| crystal | symmetry | system | measured | method | remark | result |
|---|---|---|---|---|---|---|
| orthorhombic LaBiSb | Cmcm | - | - | r2SCAN+rVV10 | - | energy above hull 88 meV/atom; cohesive energy 4.12 eV/atom; states at Fermi level 0.44 per eV per atom; unenhanced Sommerfeld coefficient 3.12 mJ/(mol K²); density 8.48 g/cm³; formation energy with spin-orbit coupling -0.934 eV/atom |
| (100)-oriented tetragonal NbFeNi2 surface | I4/mmm | 3.6 Å thick film | - | PBEsol+DMFT | - | electronic heat capacity coefficient γ 34.692 mJ/(mol K²) |
| Ti2VNi12Al | P-6m2 | - | - | r²SCAN | - | energy above hull 5 meV/atom; cohesive energy 4.99 eV/atom; states at Fermi level 0.18 per eV per atom; unenhanced Sommerfeld coefficient 6.9 mJ/(mol K²); density 8.19 g/cm³ |
| TmAu3Al7 | R-3c | - | - | r²SCAN | 4f levels left out | energy above hull 0.0 meV/atom; states at Fermi level 0.18 per eV per atom; unenhanced Sommerfeld coefficient 4.6 mJ/(mol K²); density 8.10 g/cm³; formation energy with spin-orbit coupling -0.551 eV/atom |
| monoclinic La7Os4C9 | C2/m | - | - | r²SCAN | - | energy above hull 0.0 meV/atom; cohesive energy 6.83 eV/atom; states at Fermi level 0.32 per eV per atom; unenhanced Sommerfeld coefficient 15.2 mJ/(mol K²); density 8.35 g/cm³; formation energy with spin-orbit coupling -0.398 eV/atom |
| MgCoSnO4 | Imma | - | - | r2SCAN+U | - | isochoric heat capacity (50 K) 13.3 J/(mol K); isochoric heat capacity (100 K) 45.5 J/(mol K); isochoric heat capacity (200 K) 102.9 J/(mol K); isochoric heat capacity (298 K) 133.0 J/(mol K); isochoric heat capacity (600 K) 162.4 J/(mol K); isochoric heat capacity (1000 K) 170.1 J/(mol K) |
| tetragonal ScMg2Zr | P4/mmm | - | - | r²SCAN | - | energy above hull 84 meV/atom; cohesive energy 3.26 eV/atom; states at Fermi level 0.86 per eV per atom; unenhanced Sommerfeld coefficient 8.08 mJ/(mol K²); density 3.41 g/cm³ |
| orthorhombic Y3SbS | Cmcm | - | - | r2SCAN+rVV10 | - | energy above hull 0.0 meV/atom; cohesive energy 5.31 eV/atom; states at Fermi level 0.52 per eV per atom; unenhanced Sommerfeld coefficient 6.10 mJ/(mol K²); density 5.46 g/cm³; formation energy with spin-orbit coupling -1.530 eV/atom |
| monoclinic C3H5Cl3MnN2 | C2/c | - | - | r2SCAN+rVV10 | - | isochoric heat capacity (50 K) 57 J/(mol K); isochoric heat capacity (100 K) 108 J/(mol K); isochoric heat capacity (200 K) 146 J/(mol K); isochoric heat capacity (298 K) 175 J/(mol K); isochoric heat capacity (600 K) 244 J/(mol K); isochoric heat capacity (1000 K) 287 J/(mol K) |
| rhombohedral Y3VFe8 | R3m | - | - | r²SCAN | - | energy above hull 74 meV/atom; cohesive energy 4.51 eV/atom; states at Fermi level 0.40 per eV per atom; unenhanced Sommerfeld coefficient 11.3 mJ/(mol K²); density 6.69 g/cm³ |
| hexagonal Lu6Co30P19 | P-6 | - | - | r²SCAN | - | energy above hull 6 meV/atom; cohesive energy 4.99 eV/atom; states at Fermi level 0.32 per eV per atom; unenhanced Sommerfeld coefficient 41.2 mJ/(mol K²); density 8.79 g/cm³ |
| PtZn2 | Pnma | - | - | r²SCAN | - | energy above hull 13 meV/atom; cohesive energy 3.37 eV/atom; states at Fermi level 0.22 per eV per atom; unenhanced Sommerfeld coefficient 1.56 mJ/(mol K²); density 12.71 g/cm³; formation energy with spin-orbit coupling -0.475 eV/atom |
| hexagonal ScMnP | P-62m | - | - | r²SCAN | - | energy above hull 24 meV/atom; cohesive energy 4.65 eV/atom; states at Fermi level 0.32 per eV per atom; unenhanced Sommerfeld coefficient 2.25 mJ/(mol K²); density 4.71 g/cm³ |
| Mg3Ir5Si2 | P4/mbm | - | - | r²SCAN | - | energy above hull 75 meV/atom; cohesive energy 5.56 eV/atom; states at Fermi level 0.29 per eV per atom; unenhanced Sommerfeld coefficient 6.9 mJ/(mol K²); density 12.09 g/cm³; formation energy with spin-orbit coupling -0.526 eV/atom |
| tetragonal Ba2SrGe2 | P4/mbm | - | - | r²SCAN | - | energy above hull 85 meV/atom; cohesive energy 3.33 eV/atom; states at Fermi level 0.95 per eV per atom; unenhanced Sommerfeld coefficient 11.15 mJ/(mol K²); density 4.73 g/cm³ |
| α-Ge | - | - | heat capacity 23.2 J/(mol K) (diamond, 300 K) | r2SCAN, harmonic, at constant volume | - | harmonic heat capacity at 298 K by r2SCAN 23.0 J/(mol K) |